Computed values

CuAg3Cd2Si2Te8 [C2] by WC (remark: doubtful: it includes the strain energy of another functional's geometry) => formation energy -0.04 eV/atom
Ba4FeRuO8 [Cmmm] by HSE06 => max. abs. magnetic moment per Fe atom (within atomic spheres) 3.98 Bohr magnetons, max. abs. magnetic moment per Ru atom (within atomic spheres) 1.63 Bohr magnetons, max. abs. magnetic moment per O atom (within atomic spheres) 0.18 Bohr magnetons
Ba5OSe4 [I4] by r2SCAN and r2SCAN+rVV10 => highest polar LO phonon frequency 301 cm^-1
SnSe2O6 [P21/c], -1.2% biaxial strain in the (100) plane by PBEsol => cell volume per atom 14.8 Å3/atom